1. CrFCl2 (Immm, no. 71), +2% biaxial strain in the (001) plane: r2SCAN+rVV10 a-axis lattice constant 3.446 Å, cell length b 3.911 Å, c-axis lattice parameter 11.28 Å, mass per unit volume 3.099 g cm⁻³, avg. NN distance r_NN 2.151 Å, distance from chromium to the closest atom in its first coordination shell 1.955 Å
2. cobalt platinum telluride (Co2PtTe6) (P-31m, no. 162): r2SCAN+rVV10 N_3d(E_F) of Co in states/(eV·Co atom) 0.42, N_5d(E_F) of Pt in states/(eV·Pt atom) 0.10, N_5s(E_F) of Te in states/(eV·Te atom) 0.010, N_5p(E_F) of Te in states/(eV·Te atom) 0.42
3. Ni2VO3(PO4) (Cm, no. 8): r2SCAN+U and HSE06 (remark: signs depend on the cell's orientation) piezoelectric strain constant d31 -1.7 pC/N, piezoelectric strain constant d32 -2.7 pC/N, piezoelectric strain constant d33 4.2 pC/N, piezoelectric strain constant d35 2.0 pC/N
4. Tb-Al compound Tb3Al (Pm-3m, no. 221): DFT (r2SCAN) unscreened intraband plasma energy 3.74 eV, position of the lowest plasmon resonance 12.90 eV, plasmonic quality factor −ε_1/ε_2 at 633 nm 0.65, solar absorptance of an opaque sample 40 %, VLT (10 nm film) 27 %, interband ε_2 averaged over 800–2500 nm 29
5. β-MnB: revPBE+D3 net magnetization 0.90 Bohr magnetons per atom; vs measured: saturation moment per atom 0.96 μB
6. Cu2Be4SiO8 (P42/mcm, no. 132): r2SCAN+U B_0 178 GPa
7. Ga2SbTe4Cl7 (P21/c, no. 14): r2SCAN+rVV10 electric field gradient (EFG) V_zz at antimony nuclei -19.9 ×10²¹ V/m², (V_xx − V_yy)/V_zz at the Sb site 0.38, magnitude of e²qQ/h at the Sb site 262 MHz, highest NQR transition frequency for Sb 76.4 MHz
8. manganese platinum oxide (MnPtO4) (Cmmm, no. 65): r2SCAN+U net magnetization 0.53 Bohr magnetons per atom
9. SiTe (R3m, no. 160), (01-15) surface plane: DFT (r2SCAN) specific surface energy 0.22 J m⁻²
10. strontium titanium niobium oxide (Sr2TiNbO6) (I4/m, no. 87): PET-OMAD-S (machine-learned potential) elastic modulus C44 77.54 GPa, Voigt-Reuss-Hill Poisson ratio ν_VRH 0.275, v_L (polycrystal) 7.267 km s⁻¹, S-wave velocity of the polycrystalline material 4.051 km s⁻¹, elastic-constant Debye temperature T_D 581.1 K
11. cadmium gallium chloride (CdGa2Cl8) (Pc, no. 7), (010) surface plane: r2SCAN+rVV10 specific surface energy 0.11 J m⁻²
12. Ga3AlPAs3 (R3m, no. 160), +2.4% biaxial strain in the (11-20) plane, other dimensions held: hybrid DFT (HSE06) avg. NN distance r_NN 2.455 Å, distance from gallium to the closest atom in its first coordination shell 2.413 Å, distance from Ga to its farthest first-shell neighbor 2.513 Å
13. NiTeSe (Pmn21, no. 31): r2SCAN+SOC density of states within about 0.2 eV of the Fermi energy 0.561 states/eV per atom
14. YSc2CuAl3Ge2 (Amm2): DFT (r2SCAN) (remark: metallic, and in good metals electrons carry most of the heat) B/G 1.54, speed of sound (longitudinal) 6.13 km s⁻¹, shear sound velocity 3.62 km s⁻¹, mean sound velocity v_m 4.01 km s⁻¹, Debye temperature T_D 455 K, minimum phonon thermal conductivity 1.1 W/mK
15. Ta-Nb-Mo compound Ta3Nb2Mo2 (R-3m, no. 166): DFT (r2SCAN) DOS at the Fermi level (SOC included) 0.97 per eV per atom
16. Ni(001) on LaInO3(100) (orthorhombic perovskite structure): r2SCAN+rVV10 (remark: this method failed a lab check: a work of adhesion's change between two substrates) separation work 2.05 J m⁻², work of adhesion (capped at twice the metal surface energy) 2.05 J m⁻², contact angle θ 107 °
17. Fr2Li2Hg2TeSe3 (C2, no. 5): DFT (r2SCAN) formation energy from the elements -0.99 eV atom⁻¹
18. titanium tantalum antimonide (TiTaSb) (I4/mmm, no. 139): DFT (r2SCAN) average atomic basin volume of titanium from Bader analysis 12.2 Å3, average atomic basin volume of tantalum from Bader analysis 17.8 Å3, average atomic basin volume of antimony from Bader analysis 28.6 Å3
19. thallium plutonium selenide (Tl2PuSe3) (P21/m, no. 11): r2SCAN+rVV10 average volume per atom 30.1 Å³ per atom
20. a-Si36.36O45.45N18.18, substitutional tellurium on the silicon site: hybrid DFT (HSE06) (remark: this method failed its lab check in oxides; a learned potential made the glass; HSE06 spreads holes too much in silica; often metastable) σ of ε(+2/+1) − E_VBM over sites 0.54 eV
21. Zn4B2S6O25 (P-3): DFT (r2SCAN) Frohlich constant for electrons 2.80, conduction-band polaron binding energy 185 meV, e⁻ polaron eff. mass 1.0 m_0, Fröhlich polaron coupling constant for holes 10.5, mean longitudinal optical phonon energy 63 meV
22. Au-Ag-Al compound Au3Ag3Al2 (P-62m, no. 189): hybrid DFT (HSE06) calculated E_g 0.00 eV
23. chromium indium chloride (Cr2InCl6) (P-31m, no. 162): DFT (r2SCAN) (remark: doubtful: differences from other cells or methods may come from unequal k-meshes, smearings or other settings) maximum local spin moment 3.282 Bohr magnetons
24. C10H10BCl3CuF4N2S2 (P-1, no. 2): r2SCAN+rVV10 2p-projected electron count per B site in the occupied bands 0.8, occupied B 2p band centre relative to the VBM -6.95 eV, 2p-projected electron count per C site in the occupied bands 2.7, occupied C 2p band centre relative to the VBM -5.56 eV, 3p-projected electron count per S site in the occupied bands 3.8, occupied S 3p band centre relative to the VBM -3.41 eV